Simulation summary

Crystal	Space group	Functional	Result
monoclinic Gd2O3	C2/m	PBEsol	volume of the unit cell 424.7 Å³; number of formula units Z 6
CuGaGe	F-43m	OFR2	volume of the unit cell 192.5 Å³; number of atoms in the cell 12
LuAlO<sub>3</sub> (LuAP)	I4/mcm	SevenNet-0+D3(BJ) (machine-learned potential)	volume of the unit cell 195.6 Å³; number of formula units Z 4
SiSn	I2<sub>1</sub>3	HSE06	volume of the unit cell 385.5 Å³; number of atoms in the cell 16; volume per atom 24.10 Å³